Simulation summary

Formula & Symmetry & System & Functional & Remark & Result \\
\hline
FeLa2O4 & I4/mmm, no. 139 & - & GGA-PBEsol & - & density of states within about 0.2 eV of the Fermi energy 0.323 states/eV per atom; spin polarisation near the Fermi level -42.29 %; highest spin moment of any atom 2.574 μ_B \\
Sr3Ta2O8 & C2/c & - & r²SCAN & - & Pugh's ratio B/G 2.42; speed of longitudinal sound waves 4.84 km/s; transverse sound velocity 2.50 km/s; mean sound velocity vm 2.80 km/s; Debye temperature TD 336 K; minimum lattice thermal conductivity 0.89 W/m-K \\
CdGaSbTe & R3m, no. 160 & temperature: 300, bands: hse06, doping: 20 & r2SCAN's bands fitted to HSE06's (with spin-orbit coupling) & - & band gap Eg used in the calculation (HSE06 including spin–orbit interaction, overlap counted as negative) 0.32 eV \\
O14P4TlV2 & P-1, no. 2 & - & r2SCAN+U & - & m*_DOS (electrons) 4.8 mₑ; effective density of states in the conduction band at 300 K 2.7e+20 cm⁻³; splitting between the lowest CB and the next like-spin CB 0.10 eV; ΔE from CBM to opposite-spin CBM 0.93 eV; effective mass of a hole (m*h) 7.9 mₑ; hole density-of-states effective mass 3.6 mₑ \\
GaSnON & Pca21 & at 300 K & r2SCAN+rVV10 & - & lattice contribution to the thermal conductivity parallel to a 30 W/m-K; b-direction phonon thermal conductivity kph 3.9 W/m-K; κL along c 38 W/m-K \\
C3HfZr2 & P3m1, no. 156 & under biaxial strain of +1.6% in the (0001) plane & r²SCAN & - & theoretical energy gap 0.64 eV \\
Ag2O9Ti4 & C2/m, no. 12 & - & r²SCAN & - & Fröhlich coupling constant α for electrons 5.27; averaged LO-phonon energy ELO 73 meV \\
ordered SrMg0.5Zn1.5 & Fmmm, no. 69 & - & r²SCAN & - & Zn 3d PDOS per atom integrated over occupied states 10; occupied Zn 3d band center relative to the Fermi level -7.29 eV \\
K2TbTmO4 & P2/m & - & r²SCAN & - & minimum Tm–O interatomic distance 2.26 Å; minimum Tb–O interatomic distance 2.31 Å; minimum K–O interatomic distance 2.76 Å \\
melt-quenched amorphous hafnium aluminum lanthanum oxide (Al/(Hf+Al+La) = 0.34, La/(Hf+Al+La) = 0.15) & - & - & r2SCAN+rVV10 & a learned potential made the glass & harmonic specific heat at 100 K 0.135 J/(g K); harmonic specific heat at 150 K 0.205 J/(g K); harmonic specific heat at 200 K 0.262 J/(g K); harmonic specific heat at 250 K 0.306 J/(g K); harmonic specific heat at 300 K 0.339 J/(g K); harmonic specific heat at 400 K 0.382 J/(g K) \\
V3O2F6 & P-1 & - & r2SCAN+U & - & distance to the convex hull 65 meV/atom; D_calc 3.79 g/cm^3 \\
FeHo6Sb2 & P-62m, no. 189 & - & r2SCAN+rVV10 & - & unscreened Drude plasma energy 2.04 eV; minimum unscreened ħω_p over polarizations 1.88 eV; first (lowest) plasmon energy 14.50 eV; solar-weighted absorptance of an optically thick sample 51 %; T_lum (film thickness 10 nm) 37 %; bandwidth of hyperbolic dispersion 0.00 eV \\
Ge2MnO7Sr2 & P-42_1m, no. 113 & (101) slab, outermost layer O (out of GeO2), subsurface Sr, O, GeO (out of GeO2) and O & r2SCAN+U & - & outward relaxation of surface O atoms relative to the slab center 0.00 Å \\
Ag2AuMgY4 & R-3m, no. 166 & - & r²SCAN & - & K0 67 GPa \\
AlGeP & P3m1, no. 156 & - & HSE & - & theoretical minimum vertical gap between the valence and conduction bands 1.78 eV \\
Rb3Pt2O4 & Cmcm & - & r²SCAN & - & mh* (∥ c) 3.4 mₑ; mh* (∥ a) 9.3 mₑ; m*h,b 18 mₑ \\
CrO4Rb2 & Pnma, no. 62 & (010) slab, outermost layer O, subsurface Rb2CrO2, from the bulk band edges & HSE & - & surface ionisation energy 7.38 eV \\
Mg2Si2Sr & I4/mmm, no. 139 & - & r²SCAN & - & reflectivity at 450 nm 46 %; reflectivity at 550 nm 51 %; reflectivity at 633 nm 47 %; reflectivity at 650 nm 47 % \\
Ca2Ru2Zn15 & R-3m & 99Ru Mössbauer spectrum & r²SCAN & - & chemical isomer shift of Ru relative to ruthenium metal -0.49 mm/s; Ru quadrupole interaction eQV_zz 0.81 mm/s; electric field gradient Vzz at Ru 10.5 ×10²¹ V/m²; ηQ(Ru) 0.01 \\
hexagonal Li3P & P6_3/mmc, no. 194 & substitutional S impurity at the P site (S_{P}), defect formation energy minimized over growth conditions & r2SCAN with HSE06 band edges & - & formation energy in the +1 charge state with the Fermi level at the valence band maximum -0.95 eV; formation energy in the 0 charge state with the Fermi level at the valence band maximum 0.31 eV \\
Cl14CsHf & P1, no. 1 & - & r2SCAN+rVV10 & - & first-neighbor distance r(Cl–Cl) 2.01 Å; minimum Hf–Cl interatomic distance 2.35 Å; minimum Cs–Cl interatomic distance 3.41 Å \\
Ba4O12Sc3U & Im-3m, no. 229 & - & r²SCAN & - & electronic DOS at the Fermi energy 0.67 per eV per atom \\
Br6GaK & P1, no. 1 & - & r2SCAN+rVV10 & - & hole eff. mass (16° from bc-plane normal) 4.8 mₑ; effective mass of holes at an angle of 22° to [011] 7.6 mₑ; hole effective mass at 21 degrees from the direction perpendicular to the ab plane 12 mₑ \\
AlBr4Cs & Pnma, no. 62 & hole transport & r2SCAN+SOC & - & Seebeck coefficient at 300 K and a carrier concentration of 1e+18 cm⁻³ 663 uV/K; Seebeck coefficient at 300 K and a carrier concentration of 1e+19 cm⁻³ 465 uV/K; Seebeck coefficient at 300 K and a carrier concentration of 1e+20 cm⁻³ 269 uV/K; Seebeck coefficient at 300 K and a carrier concentration of 1e+21 cm⁻³ 90 uV/K \\
Ca2O4Sn & Pbam, no. 55 & O monovacancy (V_{O}), on the 4g position, fractional coordinates 0.23, 0.05, 0 & DD-RSH-CAM & further charges may be stable & (2+/1+) defect level above the top of the valence band 3.92 eV; (2+/1+) defect level below the bottom of the conduction band 2.04 eV; (1+/0) defect level above the top of the valence band 4.22 eV; (1+/0) defect level below the bottom of the conduction band 1.74 eV \\
Al3RhSc3Si2 & P-62m, no. 189 & - & r²SCAN & - & interband part of Im ε(ω) at a photon energy of 3 eV 17; interband part of Im ε(ω) at a photon energy of 5 eV 9.5 \\
Ga2NTi2 & C2/m, no. 12 & - & r²SCAN & - & cell volume per atom 13.6 Å3/atom \\
AgC3FLa2O9 & P-6m2, no. 187 & - & HSE & - & theoretical smallest direct gap 4.869 eV \\
AuCu2GaTe4 & I-42m, no. 121 & - & r2SCAN+rVV10 & - & K0 62 GPa \\
delta-GaSe & - & neutral Se monovacancy (V_{Se}), 2a site (0, 0, 0.21), Se-rich conditions & r2SCAN+rVV10 & - & formation energy E_f 3.14 eV \\
AlBaCuSr & R3m, no. 160 & - & r2SCAN+rVV10 & - & local magnetic moment on Ba 0.07 μ_B \\
NiO6V2 & C2/c, no. 15 & (11-1) slab, outermost layer O, subsurface V, from the bulk band edges & HSE & - & surface ionisation energy 9.35 eV \\